Calculated properties

Task: estimate the r2SCAN+rVV10 result for CeLi2N2(01-12) (P-3m1).
Answer: surface energy per unit area 1.10 J/m2

Task: estimate the DFT (PBE) result for the (103) surface of BaAg2Sn2 (I4/mmm).
Answer: surface energy per unit area 0.50 J/m2

Q: What does r2SCAN+rVV10 give for Cl4In3K(001) (P2_1/m)?
A: The surface energy per unit area is 0.17 J/m2.

Task: estimate the r2SCAN+rVV10 result for thorium diantimonide(001) (P4/nmm).
Answer: surface energy per unit area 0.79 J/m2

Task: estimate the r2SCAN meta-GGA result for PPdPr(0001) (P6_3/mmc).
Answer: surface energy per unit area 1.47 J/m2

Task: estimate the r2SCAN meta-GGA result for the (331) surface of LiMgAuSn (F-43m).
Answer: surface energy per unit area 0.51 J/m2

Q: What does DFT-LDA give for CCsN(010) (Amm2) (17.2 Å thick) (remark: doubtful: it includes the strain energy of another functional's geometry)?
A: The surface energy per unit area is 0.19 J/m2.

Task: estimate the r2SCAN+rVV10 result for Au2Nb3(110) (I4/mmm).
Answer: surface energy per unit area 2.11 J/m2